Compound  Space group  Case  Functional  Largest spin moment on one atom [μB]
(11-20)-oriented RbNiInCl6 surface  P312  9.5 Å film  DFT (PBEsol)  1.460
SrReF6  R-3  -  DD-RSH-CAM  1.924
LaNiO2  P4/mmm  -  hybrid DFT (HSE06)  1.030